Computed values

crystal; symmetry; case; functional; γ [mJ/(mol K²)]
LaNiSi2; R-3m; cell parameters taken from SrNiSi2; PBEsol+DMFT; 3.788